tetragonal YMg2Pt2 (I4/mmm) was studied in r2SCAN, where its plasma energy equals 5.35 eV, its root mean square (RMS) electron velocity on the Fermi surface equals 6.89 ×10⁵ m/s, its electrical resistivity times electron MFP equals 12.7 ×10⁻¹⁶ Ω m², its minimum plasma frequency equals 5.01 eV, its largest principal plasma frequency equals 5.97 eV and its ρλ product along the best axis equals 11.5 ×10⁻¹⁶ Ω m².
Within r2SCAN, Mg17Al11Ge (Cm) is found to have a bulk modulus K of 54 GPa.
tetragonal Pt8Al (I4/mmm) was studied in r2SCAN, where its average Bader charge of Pt equals -0.28 e and its average Bader charge of Al equals 2.26 e.
LaCoGe2 (Cmcm) was studied in PBEsol+DMFT at 600 K with a fixed double counting, where its magnetic-ion share of the DMFT DOS at the gap edge where that share is smaller (0 if gapless or if a wide band sets the gap) equals 0.00 %.
Within r2SCAN, orthorhombic KBTeO5 (Pna21) is found to have a density ρ of 4.41 g cm⁻³, an energy above the convex hull of competing phases of -19 meV per atom and a crystal binding energy relative to isolated atoms of 4.72 eV atom⁻¹.
monoclinic Y4Ir2InGe4 (C2/m) was studied in r2SCAN, where its Vzz at the In nucleus equals -7.56 ×10²¹ V/m², its asymmetry parameter of the electric field gradient at In equals 0.43, its magnitude of the In quadrupole coupling constant equals 141 MHz and its highest zero-field quadrupole resonance frequency of the In nuclei equals 23.2 MHz.
Within r2SCAN, monoclinic Ta3VC2 (Pm) is found to have a density ρ of 13.03 g cm⁻³, a ⟨dNN⟩ of 2.121 Å, a lattice constant a of 4.856 Å, a lattice constant b of 3.069 Å, a cell parameter along the c axis of 5.284 Å and an angle between the a and c axes of the conventional cell of 90.47 deg.
Within r2SCAN, tetragonal Ti4Ni15Al (P4/mmm) is found to have a Vzz at the Al nucleus of -0.03 ×10²¹ V/m².
Within WC, hexagonal ordered SrZnGe0.5Sn0.5 (P-6m2) is found to have a DOS near EF (about ±0.2 eV) of 0.194 states/eV per atom.
Within r2SCAN, a (211)-oriented surface of tetragonal Sc2TiAl6 (I41/amd) is found to have a surface energy of 1.55 J/m^2.
P(S) in orthorhombic silver copper sulfide (AgCuS) (Pnma) (optimal growth conditions for forming the defect) was studied in r²SCAN with HSE06 band edges, where its formation energy (EF = Eg/2) equals 1.16 eV.
monoclinic Hg2PdNpO6 (C2/m) was studied in r2SCAN, where its hole effective mass along b equals 1.5 mₑ, its m* of holes at 3° from the c-axis equals 2.1 mₑ and its hole mass 3° off the bc-plane normal equals 28 mₑ.